Calculated properties

formula	space group	functional	remark	ΔHf [eV/atom]
Ba8IrCu2	C2/m, no. 12	r2SCAN+rVV10	-	-0.04
NaYbF3	Pm-3m	r2SCAN+rVV10	-	-3.80
CuAl2-type CuIn2	-	PET-OMat-S (machine-learned potential)	-	0.01
Y3PdPt8	R3m, no. 160	r²SCAN	-	-1.01
cadmium orthosilicate (Cd2SiO4)	Pnma, no. 62	r²SCAN	-	-2.07
TiPdB	P-3m1	HSE06	doubtful: it includes the strain energy of another functional's geometry	-0.84
RbCaSbBr6	P312, no. 149	HSE06	-	-1.53
Ba3Sr	Pmm2	PET-OMAD-S (machine-learned potential)	-	0.01
Mo3Te2Se4	P3m1, no. 156	r2SCAN+rVV10	-	-0.57
Rb2AuBr	Cmcm, no. 63	PET-MAD-S 1.6 (machine-learned potential)	-	-1.18
VWB2	Amm2	r²SCAN	-	-0.70
CuGeTeO6	C2	r²SCAN	-	-1.18